Calculated properties

According to HSE, Cu4Ga3FeS8 (C2) (remark: another spin order may be lower) has a net magnetic moment of 5.00 μB/formula unit. At the GGA-PBEsol level, Co₂NiPtRu₂ (No. 123) (remark: another spin order may be lower) shows a net magnetic moment of 3.48 μB/formula unit.